First-principles data

Compound; Symmetry; Theory; Result
Ba3P2Se8; P2_1/c; r2SCAN+rVV10; elastic constant C46 1.0 GPa
BaLaAg5Al5; Pmmm; r²SCAN; "elastic constant C11 153 GPa; elastic constant C12 48.9 GPa; elastic constant C13 52.7 GPa; elastic constant C22 126 GPa; elastic constant C23 52.1 GPa; elastic constant C33 126 GPa"
Sc3Ni11Ge4; P6_3/mmc; r²SCAN; "elastic constant C11 251 GPa; elastic constant C12 127 GPa; elastic constant C13 109 GPa; elastic constant C33 277 GPa; elastic constant C44 62.8 GPa"
Ca3LaP3; P213; r²SCAN; "elastic constant C11 114 GPa; elastic constant C12 24.7 GPa; elastic constant C44 26.9 GPa"